Simulation summary

Formula & Space group & Functional & Lowest direct excitonic transition energy from G₀W₀ and the Bethe–Salpeter equation [eV] & Theoretical exciton binding energy included in the optical gap [eV] \\
\hline
Ca$_{2}$AuTaO$_{6}$ & P2$_{1}$/m & G0W0 with the Bethe-Salpeter equation (from r²SCAN) & 2.20 & 1.02 \\
ThNI & Pmmn & G0W0 with the Bethe-Salpeter equation (from r²SCAN) & 4.34 & 0.46 \\